First-principles data

r2SCAN+rVV10 gives C12H10Br2Te in I41, No. 80 a 4p orbital population per Br atom (occupied states) of 5.4 and a centre of gravity of the occupied Br 4p states with respect to the top of the valence band of -1.08 eV.

r2SCAN+U gives Co3FeLa4O12 in P-1, No. 2 a magnetic ordering (Curie) temperature of 294 K, a mean-field ordering temperature of 380 K, a Θ_CW of 332 K, a magnon bandwidth W of 80 meV, a spin-wave exchange stiffness D of 241 meV Å² and a micromagnetic exchange constant of 3.8 pJ/m.

r²SCAN predicts that 237Np Mössbauer spectroscopy of F6NpZn in Fm-3m, No. 225 has a Np Mössbauer isomer shift with respect to NpAl2 of -5 mm/s and a Np quadrupole interaction eQV_zz of 0.00 mm/s.

r2SCAN+rVV10 predicts that SSe2Sr6Te3 in C2/m, No. 12 has a Sr phonon band center of 112 cm⁻¹, a Te phonon band center of 96 cm⁻¹, a Se phonon band center of 118 cm⁻¹ and a S phonon band center of 176 cm⁻¹.

SevenNet-0 (machine-learned potential) predicts that COSc6Zn2 in Fm-3m, No. 225 has an E_form of -1.05 eV atom⁻¹.

r²SCAN predicts that C10H8O6Zn in C2/c, No. 15 has a r2SCAN gap without SOC of 2.62 eV.

r2SCAN + spin-orbit coupling gives holes in BaYAgSe2S in Cmcm a maximum S²σ/τ at 300 K of 4.7 ×10¹⁰ W/(m K² s), a maximum S²σ/τ at 600 K of 17 ×10¹⁰ W/(m K² s) and a maximum S²σ/τ at 900 K of 31 ×10¹⁰ W/(m K² s).

HSE gives Ca2Li4MgN6Si2 in C2/m, No. 12 a computed minimum direct energy gap of 4.63 eV.

r²SCAN predicts that CuPtS2 in Pmna, No. 53 has a K_0 of 106 GPa.

r²SCAN gives Cu5La2Pd5 in Pmmm, No. 47 an E_form of -0.51 eV atom⁻¹.

r²SCAN predicts that Rh5ZnGa4 in P4/mmm has an unscreened intraband plasma energy of 4.69 eV, a minimum unscreened ħω_p over polarizations of 4.45 eV, a lowest volume plasmon energy E_p of 19.39 eV, a solar absorptivity of the opaque material of 47 %, a luminous transmittance of a 10 nm thick film of 26 % and a bandwidth of hyperbolic dispersion of 0.00 eV.

r2SCAN+U gives the (10-2) surface plane of perovskite CrMn2O6Sb an E_surf of 1.32 J/m^2.

r2SCAN+rVV10 gives C22H28Br2N4O2PtS2 in P-1, No. 2 a magnitude of e²qQ/h at the S site of 31.1 MHz, a highest S NQR frequency of 15.8 MHz, an electric field gradient V_zz at Br of 45.3 ×10²¹ V/m², an EFG asymmetry parameter η at the Br site of 0.28, a magnitude of e²qQ/h at the Br site of 338 MHz and a highest Br NQR frequency of 171 MHz.

r2SCAN+rVV10 gives a Fm-3m PbTe (111)/R-3c Al2O3 (01-12) junction, coincidence cell 2 an interfacial work of separation of 0.433 J/m^2, a shortest nearest-neighbour distance across the interface of 2.54 angstrom and an interfacial dipole of -0.266 eV.

r²SCAN gives ScRh3Si7 in R-3c an Im ε_inter at ħω = 3 eV of 22 and an Im ε_inter at ħω = 5 eV of 15.

HSE06 + spin-orbit coupling predicts that an AlxGa1−xN (x = 0.75)/AlxGa1−xN (x = 0.5625) heterostructure on AlN(0001) has a barrier height for electrons going from Al0.75Ga0.25N to Al0.5625Ga0.4375N of -0.271 eV, a computed band gap E_g of Al0.75Ga0.25N of 5.042 eV and a computed band gap E_g of Al0.5625Ga0.4375N of 4.539 eV.